Simulation summary

Within r2SCAN+U, triclinic KPuSn2Cl8 (P-1, No. 2) is found to have a net magnetization of 0.15 T.

monoclinic Cu3In2Cr4Se12 (C2/m, No. 12) was studied in r2SCAN, where its net magnetization equals 0.26 T and its spin polarisation P(EF) equals 42 %.

Within r2SCAN, orthorhombic Sc6PdCu2 (Immm, No. 71) is found to have a net magnetization of 0.049 T and a spin polarisation P(EF) of 15 %.

Within r2SCAN+U, monoclinic NaNpCl5 (C2/c, No. 15) is found to have a net magnetization of 0.16 T.